crystal  space group  functional  result
FeCoB2  Pmn21  PET-OMat-S (machine-learned potential)  unit cell volume (Z = 2) 62.89 Å³
zirconium monoboride  R-3m, #166  DFT (r2SCAN)  conventional cell volume (hexagonal axes) 166.9 Å³; number of formula units Z 6